rhombohedral TlMgHgNbO$_6$ in R3, #146; DFT-r2SCAN; total magnetic moment 0.00 μB per formula unit
orthorhombic YZr$_3$Ir$_2$ in Pmc2$_1$, #26; DFT-r2SCAN; total magnetic moment 0.00 μB per formula unit
cubic Ti$_6$OsSi in Pm-3, #200; DFT-r2SCAN; total magnetic moment 4.02 μB per formula unit
antiperovskite Ti$_3$AlN; r2SCAN+rVV10; total magnetic moment 0.00 μB per formula unit
orthorhombic Nb$_2$BN in Cmcm, #63; DFT-PBEsol; total magnetic moment 0.00 μB per formula unit
orthorhombic FePt in Fddd, #70; DFT-HSE06 (remark: another spin order may be lower); total magnetic moment 3.87 μB per formula unit
ZnNi6O8 in Cmmm; r2SCAN+U; total magnetic moment 0.00 μB per formula unit
tetragonal MnFeAu$_4$Ga$_2$ in P4/mmm, #123; DFT-r2SCAN (remark: another spin order may be lower); total magnetic moment 7.63 μB per formula unit
monoclinic ScNbMoO$_7$ in Cm, #8; DFT-r2SCAN; total magnetic moment 0.00 μB per formula unit
trigonal Mo$_3$VSe$_3$Te$_5$ in P3m1, #156; DFT-r2SCAN (remark: another spin order may be lower); total magnetic moment 1.01 μB per formula unit
tetragonal Mg$_3$FePd$_{12}$ in P4/mmm, #123; DFT-r2SCAN; total magnetic moment 4.88 μB per formula unit
orthorhombic MnFeB$_2$ in Pmc2$_1$, #26; DFT-r2SCAN; total magnetic moment 4.37 μB per formula unit